LiZnF4 [P21/c] by DFT-r2SCAN → computed band gap 0.5 eV